First-principles data

K4BaNb5O15 (C2/m, #12) by r²SCAN => net magnetic moment 0.00 μB/formula unit
Lu2GeO5 (C2/c, #15) by r²SCAN => total magnetic moment per formula unit 0.00 μB
Co2Cu3 (C2/m, #12) by r²SCAN+rVV10 (remark: another spin order may be lower) => magnetic moment per formula unit 3.51 μB
RbMnW2O8 (C2/m, #12) by r²SCAN+U => magnetic moment 0.00 μB/formula unit
RbAuCl4 (C2/c, #15) by GGA-PBE => magnetic moment 0.00 μB/formula unit
CrAsO4 (Cmmm, #65) by r²SCAN => magnetic moment per formula unit 0.00 μB
Heusler FeCo2Ga by v2-sregTM => magnetic moment per formula unit 5.00 μB
Na2NiS2 (Ibam, #72) by rMS-RPBEl (remark: not the ground state) => magnetic moment per formula unit 1.92 μB